Within PBEsol, Mg2AgInSe4 (space group I-42m) (+1.5% biaxial strain in the (100) plane) is found to have a strain energy of 1.422 meV atom⁻¹ and an average in-plane stress (tensile positive) of 0.565 GPa. Within r²SCAN + SOC, holes in C12H16Br2N2Na2O7S2 (space group C2) (remark: The holes are so heavy that they may hop rather than move in bands, which the calculation assumes) is found to have a maximum PF/τ at 300 K of 1.8 ×10¹⁰ W/(m K² s), a maximum PF/τ at 600 K of 1.0 ×10¹⁰ W/(m K² s) and a maximum PF/τ at 900 K of 0.71 ×10¹⁰ W/(m K² s). Within PBEsol+SOC, Sr2PtAuAl12 (space group I4/mmm) is found to have a D(E) averaged from about 0.4 eV below to about 0.4 eV above EF of 0.249 states/eV per atom and a formation energy referenced to the P4/mmm phases of SrPtAl6 and SrAuAl6 of -6.471 meV atom⁻¹. Within evGW0@r²SCAN, YCuW2O8 (space group P-1) is found to have a computed direct gap Eg,dir of 3.125 eV. Within r²SCAN+rVV10, La4GaSe2S (space group P2/m) is found to have a free-carrier plasma energy without interband screening of 2.95 eV, a minimum Drude plasma frequency over polarization directions of 2.73 eV, an energy of the lowest plasmon mode of 11.40 eV, a localized surface plasmon resonance quality factor −ε1/ε2 at 633 nm of 0.07, a solar absorptance αs (opaque) of 57 % and a T_vis of a 10 nm film of 58 %. Within r2SCAN, ScCoSn (space group P-62m) is found to have a formation energy per atom of -0.43 eV atom⁻¹. Oxygen incorporated on the nitrogen sublattice (ON) (site 2 of 6) in In2AlN3 (space group P3m1) (1-in-18 replacement) was studied in MACE-MPA-0 (machine-learned potential), where its energy of substitution equals -2.77 eV. La7Ni3 (space group P6_3mc) was studied in r2SCAN, where its bulk modulus B0 equals 42 GPa. InAsS4 (space group I-4) was studied in LDA (remark: without LO-TO splitting), where its highest Γ-point phonon frequency equals 399 1/cm. AgCu2NbSe4 (space group P-42m) was studied in r²SCAN+rVV10 and r²SCAN, where its maximum longitudinal piezoelectric stress coefficient equals 0.09 C/m², its longitudinal piezoelectric d constant maximised over direction equals 3.4 pC/N, its largest shear piezoelectric strain coefficient equals 6.2 pC/N, its hydrostatic d coefficient magnitude equals 0.0 pC/N, its highest longitudinal piezoelectric coefficient g equals 54.4 mV m/N and its highest thickness coupling coefficient k_t² equals 0.3 %. Within DD-r²SCANH, C18H22Al2O4Se2 (space group P-1) (at a pressure of 3 GPa) is found to have a computed E_gap of 5.92 eV. Rb2Sb4S7 (space group P-1) was studied in r²SCAN+rVV10 shifted to the HSE06 gap, where its direct-transition absorption onset at α = 1 × 10⁴ cm⁻¹ equals 2.84 eV, its computed E_onset − Eg equals 0.09 eV, its direct-transition absorption onset at α = 10 × 10⁴ cm⁻¹ equals 3.07 eV, its α at 589 nm (direct transitions only) equals 0.00 per μm and its theoretical maximum power conversion efficiency of a 0.5 μm thick solar cell from direct absorption equals 6.5 %.